formula & symmetry & system & functional & remark & E$_{form}$ [eV] \\
\hline
hexagonal SnC & P6$_{3}$mc & neutral V$_{\mathrm{C}}$ (site 2 of 2), 32-atom supercell, Sn-rich conditions & PBE+D3(BJ) & doubtful: it includes the strain energy of another functional's geometry & 1.71 \\
TiNb2TaC4 & P2/m & neutral Nb vacancy (site 1 of 2), 32-atom cell, from the pure elements & r2SCAN+rVV10 & - & 5.38 \\